{"formula": "TiTa₅Nb₂", "sg": "I4/mmm", "xc": "DFT (r2SCAN)", "E above hull [meV per atom]": 31, "atomization energy per atom [eV/atom]": 7.14, "DOS at the Fermi level [per eV per atom]": 1.38, "Sommerfeld constant without mass enhancement [mJ/(mol K²)]": 25.92, "density [g cm⁻³]": 13.2, "formation enthalpy with spin-orbit coupling [eV/atom]": 0.017}
{"formula": "Pd15Bi4Sb", "sg": "P4/mmm", "xc": "DFT (r2SCAN)", "E above hull [meV per atom]": 40, "atomization energy per atom [eV/atom]": 3.90, "DOS at the Fermi level [per eV per atom]": 0.92, "Sommerfeld constant without mass enhancement [mJ/(mol K²)]": 43.2, "density [g cm⁻³]": 12.42, "formation enthalpy with spin-orbit coupling [eV/atom]": -0.193}